| compound | space group | method | remark | result |
|---|---|---|---|---|
| Ru3Cu | Pm-3m | vdW-DF-cx | another spin order may be lower | total magnetic moment per formula unit 1.31 μB |
| ScMg2Ge2 | P-3m1 | DFT (r2SCAN) | - | magnetic moment 0.00 μB per formula unit |
| Y2TeSe | R3m | r2SCAN+rVV10 | - | magnetic moment 0.00 μB/formula unit |
| PtMnSb | F-43m | DFT (r2SCAN) | - | net magnetic moment per formula unit 4.15 μB |
| Be2Co6TaHfB2 | P6/mmm | DFT (r2SCAN) | - | total magnetic moment 0.00 μB/formula unit |
| Al2ZnCo | P4/mmm | DFT (r2SCAN) | - | magnetic moment 0.00 μB per formula unit |
| FeIr4Ge3 | P4/mmm | DFT (r2SCAN) | another spin order may be lower | net moment 4.12 μB/formula unit |
| AlSi4C4N | R3m | r2SCAN+rVV10 | - | net magnetic moment 0.00 μB/formula unit |
| PbF2 | P4/nmm | DFT (r2SCAN) | - | total spin moment 0.00 μB/formula unit |
| NbMoO5Cl | P21 | r2SCAN+rVV10 | - | magnetic moment per formula unit 0.00 μB |
| Ba2LiO2Br | I4/mmm | r2SCAN+rVV10 | - | net moment 0.00 μB per formula unit |
| PaAuCsS3 | Cmcm | r2SCAN+rVV10 | - | net magnetic moment 0.00 μB/formula unit |